Simulation summary

cubic dicopper oxide (Cu2O) (Pn-3m, No. 224); r2SCAN+D4; unit cell volume 76.43 Å³; number of formula units Z 2